## As₂CaCs₃O₈ [C2/m, No. 12]
HSE06 hybrid DFT results
calculated band gap Eg: 1.51 eV